First-principles data

r²SCAN+rVV10 gives CaYAgTe3 (P21/m) a splitting of the top two valence bands of 0.09 eV.

r²SCAN+rVV10 gives Al23O7 (No. 12) a cell volume per atom of 14 Å3/atom.